{"compound": "Li3Mn2PuSe6", "space_group": "C2/m", "method": "HSE06 hybrid DFT", "computed band gap Eg [eV]": 0.0}
{"compound": "PbSnTe2", "space_group": "R-3m", "method": "r²SCAN+rVV10", "volume [Å3/atom]": 33}
{"compound": "trigonal BeF2 (10-10)/tetragonal AgAuF4 (101)", "method": "r²SCAN+rVV10 with HSE06 band edges", "valence band step from AgAuF4 to BeF2 [eV]": -4.97, "conduction band step from AgAuF4 to BeF2 [eV]": 3.80}
{"compound": "ReZrSe4", "space_group": "Cmmm", "method": "DFT (PBEsol)", "computed band gap Eg [eV]": 0.0}
{"compound": "Tm2ZnS4(100) slab", "space_group": "Pnma", "system": "terminated by Tm over 2 S", "method": "r2SCAN meta-GGA", "surface energy [J/m^2]": 0.8}
{"compound": "Sn2AsSe", "space_group": "R-3m", "method": "r²SCAN+rVV10", "principal component of the electric field gradient at the selenium site [×10²¹ V/m²]": 0.84, "selenium electric field gradient (EFG) asymmetry parameter": 0.00}
{"compound": "Na2WF7", "space_group": "C2/c", "method": "HSE06 hybrid DFT", "max. abs. magnetic moment per W atom (within atomic spheres) [μ_B]": 0.47}
{"compound": "KAs4O6Br", "space_group": "P6/mmm", "method": "r²SCAN+rVV10", "VB1–VB2 splitting [eV]": 0.51}
{"compound": "MgCdSeTe", "space_group": "R3m", "system": "ε_biax = +1% in the (10-10) plane", "method": "HSE06 hybrid DFT", "volume [Å3/atom]": 31}
{"compound": "orthorhombic CaCl2 (100)/tetragonal Ca4As2O (001)", "method": "r²SCAN+rVV10", "work of separation [J/m^2]": 0.32, "closest atomic contact across the interface [angstrom]": 2.69, "interfacial dipole shift [eV]": 1.12}
{"compound": "La4Si2O7S3", "space_group": "I4_1/amd", "method": "r2SCAN meta-GGA", "electron occupation of the 2p subshell per oxygen atom": 5.0, "O 2p-band center vs. VBM (occupied states) [eV]": -4.06, "electron occupation of the 3p subshell per sulfur atom": 4.7, "S 3p-band center vs. VBM (occupied states) [eV]": -1.28}
{"compound": "Ba2Sr3Au4", "space_group": "P2_1/c", "method": "r2SCAN meta-GGA", "N(EF) [per eV per atom]": 0.58}